crystal; method; interfacial energy [J m⁻²]
PdCu3 on c-BN(001); DFT-r2SCAN; 4.90
Nb/AlGaN₂(101̄0) metal-semiconductor junction; DFT-r2SCAN; 0.43
V₂AlC/AlSb(001) metal-semiconductor junction; DFT-r2SCAN; 1.29
YSi on Si(111), with segregated W; DFT-r2SCAN; 0.91
HfGe2 on InP(110); DFT-r2SCAN; 0.55
PtCoO2 on Si(111); DFT-r2SCAN; -4.19
Sb/AlP(110) metal-semiconductor junction; DFT-r2SCAN; 0.773
MoIr₃/4H-SiC(0001) metal-semiconductor junction; DFT-r2SCAN; 0.71
Bi/AlN(0001) metal-semiconductor junction; DFT-r2SCAN; 1.97
Pd/AlGaAs₂(110) metal-semiconductor junction; DFT-r2SCAN; -2.10
Ti₅Si₃/CdZnTe₂(001) metal-semiconductor junction; DFT-r2SCAN; 0.72
W/InGaP₂(001) metal-semiconductor junction; DFT-r2SCAN; 1.39
YSb on InGaAs2(110); DFT-r2SCAN; -0.59
Rh₂Si/Si(001) metal-semiconductor junction, with B segregated at the interface; DFT-r2SCAN; 0.50
YAs/AlGaAs₂(001) metal-semiconductor junction; DFT-r2SCAN; 0.887
Y5Si3 on CdS(10-10); DFT-r2SCAN; -2.21
RhTe/ZnSe(001) metal-semiconductor junction; DFT-r2SCAN; 0.68
CoZn₁₃/Si(001) metal-semiconductor junction; DFT-r2SCAN; 0.94
ZrNi2Ga on AlGaN2(000-1); DFT-r2SCAN; 0.42
NbH₂/AlN(0001̄) metal-semiconductor junction; DFT-r2SCAN; 1.24
TaPd₂/4H-SiC(0001) metal-semiconductor junction; DFT-r2SCAN; 1.60
Ba on BAs(110); DFT-r2SCAN; -1.11
TaPt₂/InAlP₂(001) metal-semiconductor junction; DFT-r2SCAN; 1.00
ScSi/Si(110) metal-semiconductor junction, with Ge segregated at the interface; DFT-r2SCAN; 0.97